r²SCAN+U predicts that BaNiO3 (barium nickel oxide) [R-3m] has a volume of the unit cell (hexagonal axes) of 968.2 Å³ and a number of formula units Z of 15.

HSEsol gives Lu12Y11AgO24(O2)12 [Cm] a volume of the unit cell (144 atoms) of 1752 Å³ and a volume per atom of 12.17 Å³.

r²SCAN+U gives Mn2FeReO6 (manganese iron rhenium oxide) [P1] a volume of the unit cell (Z = 1) of 111.9 Å³.

PET-OMAD-S (machine-learned potential) predicts that MgAg2In intermetallic [Fm-3m] has a volume of the unit cell (16 atoms) of 293.4 Å³.

r²SCAN+rVV10 gives LiSr3AlSb2Se2 [R3m] a volume of the unit cell (hexagonal axes, 27 atoms) of 780.8 Å³ and a volume per atom of 28.92 Å³.

r²SCAN predicts that Mg3Si2 [P4/mbm] has a volume of the unit cell (Z = 2) of 190.3 Å³.

GGA-PBEsol gives ThB2C [Pmma] a volume of the unit cell (8 atoms) of 96.56 Å³ and a volume per atom of 12.07 Å³.

r²SCAN predicts that Nb5VIr2 [P-4m2] has a volume of the unit cell of 132.0 Å³ and a number of formula units Z of 1.

r²SCAN+U gives BiCu6O8Br [Fm-3m] a volume of the unit cell (64 atoms) of 793.0 Å³.

GFN1-xTB (tight binding) predicts that CuAu-ordered GaP0.5As0.5 has a volume of the unit cell (4 atoms) of 92.66 Å³.

r²SCAN predicts that α-Nb2C [Pnma] has a volume of the unit cell of 168.8 Å³ and a number of formula units Z of 4.

PET-OMat-S (machine-learned potential) predicts that ordered Sn0.25Ge0.625Si0.125 [P3m1] has a volume of the unit cell (8 atoms) of 212.3 Å³.

GGA-PBEsol gives Ti3Mo2 intermetallic [I4/mmm] a volume of the unit cell of 156.9 Å³ and a number of formula units Z of 2.

GGA-PBEsol gives Si3ZrO8 [Cmmm] a volume of the unit cell (Z = 2) of 230.1 Å³.

r²SCAN gives Cd2SeTe [Pmm2] a volume of the unit cell of 383.2 Å³ and a number of formula units Z of 3.

HSE predicts that NiPt3Al8 intermetallic [Pm-3m] has a volume of the unit cell of 199.2 Å³ and a number of formula units Z of 1.

PBE+D3(BJ) predicts that LuNbSe4 (lutetium niobium selenide) [P-6m2] has a volume of the unit cell (6 atoms) of 139.8 Å³ and a volume per atom of 23.30 Å³.

r²SCAN predicts that Fe3CoNi6 intermetallic [P2_1/m] has a volume of the unit cell of 218.5 Å³ and a number of atoms in the cell of 20.

r²SCAN predicts that Ag2Ge4Sb5As [Cm] has a volume of the unit cell of 692.8 Å³ and a number of formula units Z of 2.

r²SCAN gives V4Pd2C3 (vanadium palladium carbide) [P-3m1] a volume of the unit cell (9 atoms) of 98.01 Å³ and a volume per atom of 10.89 Å³.

PET-OMat-S (machine-learned potential) predicts that ordered Hf1.5Ti0.5N2Se [Cm] has a volume of the unit cell of 293.7 Å³, a number of atoms in the cell of 20 and a volume per atom of 14.69 Å³.

r²SCAN+SOC predicts that SrIr2 intermetallic [Fd-3m] has a volume of the unit cell of 457.2 Å³ and a number of atoms in the cell of 24.

GGA-PBE gives LaYSc2O6 [P-6m2] a volume of the unit cell (Z = 2) of 290.3 Å³.

GGA-PBEsol predicts that PtCu2 intermetallic [P-3m1] has a volume of the unit cell (Z = 1) of 38.42 Å³.